Simulation summary

NbSb2 [C2/m], holes; r²SCAN with spin–orbit coupling (remark: The undoped crystal's own electrons and holes change the coefficient by 10 μV/K or more up to 10²⁰ per cm³ at 300 K, up to 10²¹ at 600 K and up to 10²¹ at 900 K, and the second set's often at heavier doping and lower temperature too. Those values, of which some even have their sign reversed, hang on the overlap, and on giving electrons and holes the same relaxation time. HSE06 gives these bands no gap); Seebeck coefficient at 900 K (doping 1e+18 per cm³) -19 μV/K; Seebeck coefficient at 900 K (doping 1e+19 per cm³) -18 μV/K; Seebeck coefficient at 900 K (doping 1e+20 per cm³) -9 μV/K; Seebeck coefficient at 900 K (doping 1e+21 per cm³) 57 μV/K
Sn2Be2As3P [C2], hole transport; HSE06 with spin–orbit coupling; Seebeck coefficient at 900 K (doping 1e+18 per cm³) 598 μV/K; Seebeck coefficient at 900 K (doping 1e+19 per cm³) 404 μV/K; Seebeck coefficient at 900 K (doping 1e+20 per cm³) 225 μV/K; Seebeck coefficient at 900 K (doping 1e+21 per cm³) 95 μV/K
SrZrSiO5 [C2/c], holes; HSE06 with spin–orbit coupling; Seebeck coefficient at 900 K (doping 1e+18 per cm³) 829 μV/K; Seebeck coefficient at 900 K (doping 1e+19 per cm³) 630 μV/K; Seebeck coefficient at 900 K (doping 1e+20 per cm³) 432 μV/K; Seebeck coefficient at 900 K (doping 1e+21 per cm³) 233 μV/K
PbSe2 [I4/mcm], hole transport; HSE06 with spin–orbit coupling; Seebeck coefficient at 900 K (doping 1e+18 per cm³) -44 μV/K; Seebeck coefficient at 900 K (doping 1e+19 per cm³) -23 μV/K; Seebeck coefficient at 900 K (doping 1e+20 per cm³) 120 μV/K; Seebeck coefficient at 900 K (doping 1e+21 per cm³) 78 μV/K